When osmium tetroxide (OsO₄) (I-42m) (at 1 GPa) is calculated with HSE06+D3, the ΔV/V is -9.320 %.